Simulation summary

r²SCAN+rVV10 gives I1 Lu1 O1 in P4/nmm, No. 129 (T/K = 300) a force from third-order IFCs as % of that from second-order IFCs at classical thermal displacements of 15, a percentage share of four-phonon interactions in the scattering of heat-conducting phonons of 11 and an off-diagonal contribution to lattice thermal conductivity in percent of 2.